| compound | space group | case | method | remark | result |
|---|---|---|---|---|---|
| CaYCuTe2S | Cmcm | - | r²SCAN shifted to the HSE06 gap | - | static index of refraction (electronic only) 2.88; high-frequency dielectric constant ε∞ 8.31; n at 589 nm 3.36; long-wavelength Δn 0.098; birefringence Δn at 589 nm 0.280; direct absorption edge (α = 1 μm⁻¹) 1.80 eV |
| CdHfN2 | P3m1 | - | HISS | - | frequency of the lowest Γ-point optical mode (negative values denote imaginary frequencies) 70.89 cm^-1 |
| Ba3Mn2IrO9 | R-3m | - | r²SCAN+U shifted to the HSE06 gap | - | computed absorption onset energy minus bandgap 0.17 eV; direct absorption edge (α = 10 μm⁻¹) 2.17 eV; α_direct at λ = 589 nm 2.1 per μm; ideal PCE at 0.5 μm absorber thickness (direct transitions only) 24.4 % |
| U2Co3Ge | P6_3/mmc | - | DFT (r2SCAN) | - | phonon cut-off frequency ν_max 322 cm^-1; mean phonon frequency 162 cm^-1; Debye temperature from the mean phonon frequency 311 K; largest phonon band gap 0 cm^-1; phonon zero-point energy EZP 30.2 meV/atom; specific heat cv at 298 K 0.195 J/(g K) |
| amorphous O-Al (40 at.% Al, balance O) | - | silver dopant on an aluminum site (Ag_{Al}), avg. over sites | hybrid DFT (HSE06) | this method failed its lab check; a learned potential made the glass; the carrier often lies away from the defect | trap level Et − Ev (+/0) 0.83 eV; trap depth Ec − Et (+/0) 4.63 eV |
| HfTi4C5(1 0 0) surface | I4/m | t_film = 10.3 Å | r²SCAN+D3(BJ)+SOC | doubtful: it includes the strain energy of another functional's geometry | surface energy γ 2.98 J/m2 |
| CuAuSe2 | C2/m | - | r²SCAN+rVV10 | - | ε2^inter(3 eV) 3.6; ε2^inter(5 eV) 11 |
| MgP4 | P2_1/c | - | Boltzmann equation in the hybrid HSE06 | - | off-diagonal fraction κOD/κL at 300 K from phonon Boltzmann transport at the HSE06 level 2.00 %; ratio of largest to smallest principal lattice thermal conductivity at 300 K from the phonon Boltzmann equation at the HSE06 level 1.54; lattice contribution to the thermal conductivity at 300 K, minimized over direction (Boltzmann equation, HSE06 hybrid functional) 6.07 W/m·K; mean phonon Γ/ω (HSE06, 300 K) 1.0 %; directionally averaged HSE06 κL at 300 K 7.77 W/m·K |
| AcYTl2Se4 | P2/m | - | r²SCAN-L | - | computed widest gap in the density of states around EF 1.703 eV; computed E_gap (HOMO-LUMO) 1.703 eV |
| LiNbO2 | P63/mmc | - | r²SCAN+D3(BJ)-ATM | - | frequency of the lowest Γ-point optical mode (negative values denote imaginary frequencies) 74.10 cm^-1; relative permittivity εr (electronic contribution, averaged over directions) 8.264; polarization-averaged long-wavelength refractive index 2.875 |
| hexagonal La2O3 | P-3m1 | palladium dopant on a lanthanum site (Pd_{La}) | r²SCAN with HSE06 band edges | further charges may be stable | PL FWHM (300 K, hole capture, initial charge -3) 0.59 eV |
| Sr7AuTa32O88 | C2 | - | DFT (r2SCAN) | - | theoretical density 7.92 g/cm³; energy above the lowest-energy combination of other phases 10 meV/atom; atomization energy per atom 7.22 eV per atom |
| β-TeO3 | - | - | DFT (r2SCAN) | - | hole effective mass mh* in the (001) plane 4.0 m0; hole effective mass along c 2.7 m0 |
| Ruddlesden-Popper SrLa2Al2O7 | - | - | r²SCAN+rVV10 | - | V/N 12.0 Å3/atom |
| K2Hg2PtCl8 | C2/m | - | r²SCAN+rVV10 | - | computed Eg^dir (with SOC) 1.96 eV |
| Hg2Zn6S5Se3 | R3m | - | DFT (PBEsol) | - | computed E_gap (HOMO-LUMO) 0.000 eV |
| BAs | - | Mo migration by the interstitial mechanism, zinc-blende, charge 0 | RPA+ on r²SCAN's orbitals | In r2SCAN the search met a form with two or more host atoms on other elements' sites, 2.7 eV under the path's top; this method missed its lab check | migration energy Em for 3D transport 3.55 eV |
| MgHgO2 | R-3m | at 16 GPa | DFT (PBEsol) | - | frequency of the lowest Γ-point optical mode (negative values denote imaginary frequencies) 119.4 cm^-1 |
| CrMoO4Cl | C2/m | - | hybrid DFT (HSE06) | - | computed energy band gap 3.87 eV |
| Gd2Ir3Al9 | Cmcm | 193Ir nuclear gamma resonance (NGR) spectrum | DFT (r2SCAN) | - | average isomer shift relative to Ir metal 0.40 mm/s |
| Ag4FeIr3(SO4)8 | C2/m | - | DFT (r2SCAN) | - | V/N 12.6 Å3/atom |
| ScPd2Ga2 | P-3m1 | - | DFT (LDA) | - | DOS near EF (about ±0.2 eV) 0.317 states/eV per atom |
| Sc10Ge6C(10-11) surface | P-31m | Sc-terminated, with Ge beneath | DFT (r2SCAN) | - | surface energy γ 1.47 J/m2 |
| LaZn2PN4 | I-42m | positive charge carriers (holes) | r²SCAN+SOC | - | largest ratio of power factor to scattering time at 300 K 30 ×10¹⁰ W/(m K² s); largest ratio of power factor to scattering time at 600 K 66 ×10¹⁰ W/(m K² s); largest ratio of power factor to scattering time at 900 K 82 ×10¹⁰ W/(m K² s) |